TiSiO4 (No. 5)
functional: rigid-ion Morse (force field)
unit cell volume: 437.2 Å³
number of formula units Z: 4
volume per atom: 18.21 Å³

CaTlInBr3Cl (No. 8)
functional: DFT-LDA
remark: doubtful: it relaxed to a cell whose proportions differ from the given one's by over 8%
unit cell volume (14 atoms): 407.5 Å³
volume per atom: 29.11 Å³